Simulation summary

crystal, space group, system, method, remark, result, measured
Cs2YbBrCl3, I4mm, -, r2SCAN+rVV10 shifted to the HSE06 gap, -, photon energy at which the direct absorption coefficient reaches 1 μm⁻¹ 3.32 eV; computed absorption onset energy minus bandgap 0.43 eV; photon energy at which the direct absorption coefficient reaches 10 μm⁻¹ 4.04 eV; direct-transition absorption coefficient α(589 nm) 0.00 per μm; photovoltaic efficiency limit of a 0.5 μm film from direct optical transitions 2.6 %, -
Rb4CuAuP2, C2/m, -, r2SCAN+rVV10, -, Bader partial charge averaged over Rb sites 0.73 e; Bader partial charge averaged over Cu sites -0.03 e; Bader partial charge averaged over Au sites -0.57 e; Bader partial charge averaged over P sites -1.16 e, -
tetragonal Cu2SnGaP4, I-4, -, DFT (PBEsol), -, resistivity ρ at 300 K 31.2 uOhm cm, -
hexagonal cesium magnesium bromide (CsMgBr3), P6_3/mmc, -, r2SCAN+rVV10, -, computed energy band gap 4.96 eV, -
trigonal HfCu2P2, P-3m1, -, r2SCAN meta-GGA, -, mean atoms-in-molecules (AIM) basin volume for Hf 13.0 Å^3; mean atoms-in-molecules (AIM) basin volume for Cu 12.1 Å^3; mean atoms-in-molecules (AIM) basin volume for P 19.4 Å^3, -
cubic Sc12Co6Ga, Im-3, -, r2SCAN meta-GGA, -, Co NQCC (absolute value) 54.9 MHz; position of the highest-frequency peak in the cobalt NQR spectrum 11.1 MHz; principal EFG component Vzz at the Ga site 0.00 ×10²¹ V/m², -
trigonal Zn6Mn5Ge3N14, P3, -, r2SCAN meta-GGA, -, max. atomic moment 3.34 μ_B; μ_0M_s 0.00 T; energy by which FM order is favored over the best competing order -14 meV per magnetic atom, -
Sr2NiRh, R3m, -, r2SCAN+rVV10, -, "Drude plasma energy ħΩ_p 2.81 eV; root-mean-square Fermi velocity 2.79 ×10⁵ m/s; electrical resistivity times electron MFP 21.5 ×10⁻¹⁶ Ω m²; ωp,min 2.21 eV; maximum plasma energy ħω_p 3.06 eV; resistivity–mean free path product along the best axis 16.2 ×10⁻¹⁶ Ω m²", -
orthorhombic ordered Ba1.5Sr1.5Au2, Amm2, -, r2SCAN meta-GGA, -, elastic constant C44 10.1 GPa; elastic constant C55 15.6 GPa; elastic constant C66 14.4 GPa, -
tetragonal Ti3Au5, P4/mmm, -, DFT (PBEsol), -, net magnetic moment μ 0.00 μB/atom, -
orthorhombic Ti2Nb2C3N, Cmmm, -, AM05, -, cell volume per atom 10.4 Å^3/atom, -
trigonal Ba2Mg12Si7, P-3, -, r2SCAN meta-GGA, -, bulk/shear modulus ratio 1.23; longitudinal acoustic velocity 6.36 km s⁻¹; shear wave velocity 3.97 km s⁻¹; Debye velocity 4.37 km s⁻¹; θ_Debye 464 K; minimal lattice thermal conductivity (k_min) 1.0 W/mK, -
hexagonal GdPd2Al3, P6/mmm, -, r2SCAN meta-GGA, -, real part of the dielectric function at 633 nm -0.82; imaginary dielectric function ε2(633 nm) 12, -
tetragonal Au3Cu, I4/mmm, -, DFT-LDA, doubtful: it includes the strain energy of another functional's geometry, E_form 0.02 eV atom⁻¹, Au3Cu (phase not stated): formation enthalpy -16.1 kJ/mol (298 K)
In2SnSb3, Cc, -, r2SCAN+rVV10, -, principal EFG component Vzz at the Sn site -2.76 ×10²¹ V/m²; electric field gradient asymmetry η at the tin nucleus 0.94, -
orthorhombic Co5Ge3, Cmmm, "(110)-oriented surface, top layer a half layer of CoGe, then Co", r2SCAN meta-GGA, -, workfunction 4.57 eV, -
rhombohedral ordered Sn2.5Si0.5N4, R-3m, -, DFT-LDA, -, effective mass of electrons 0.14 m_e, -
monoclinic CsY16Ni14Bi14Te4, Pm, -, r2SCAN+rVV10, -, D_calc 7.79 g/cm3; energy relative to competing phases 14 meV/atom; cohesive energy per atom 4.65 eV atom⁻¹; DOS(EF) 0.07 per eV per atom, -
tetragonal HfFe4P2, P4_2/mnm, -, r2SCAN meta-GGA, -, density of states at the Fermi level with spin-orbit coupling 0.57 per eV per atom; cohesion energy calculated with SO coupling 5.03 eV atom⁻¹, -
Sn0.57In0.2Ga0.14Zn0.09O1.74 glass, -, -, r2SCAN+rVV10, a learned potential made the glass, average Ga Born effective charge Z* 3.10 e; average In Born effective charge Z* 3.39 e; average O Born effective charge Z* -2.09 e; average Sn Born effective charge Z* 4.09 e; average Zn Born effective charge Z* 2.20 e, -
triclinic cadmium hydrazinium sulfate (Cd(N2H5)2(SO4)2), P-1, -, r2SCAN+rVV10 shifted to the HSE06 gap, -, photon energy at which the direct absorption coefficient reaches 1 μm⁻¹ 7.03 eV; computed absorption onset energy minus bandgap 0.63 eV; photon energy at which the direct absorption coefficient reaches 10 μm⁻¹ 8.53 eV; direct-transition absorption coefficient α(589 nm) 0.00 per μm; photovoltaic efficiency limit of a 0.5 μm film from direct optical transitions 0.0 %, -
tetragonal Cu2AuPS4, I-42m, -, r2SCAN meta-GGA, -, principal EFG component Vzz at the S site 16.8 ×10²¹ V/m²; electric field gradient asymmetry η at the sulfur nucleus 0.11; S NQCC (absolute value) 28.2 MHz; position of the highest-frequency peak in the sulfur NQR spectrum 14.1 MHz, -
monoclinic AlInTa2O8, Cm, fixed InFeTa2O8 cell, N12, -, computed direct band gap 4.353 eV, -
BaIn2O4, Pnma, (410) surface, r2SCAN meta-GGA, -, γ_surf 0.98 J m⁻², -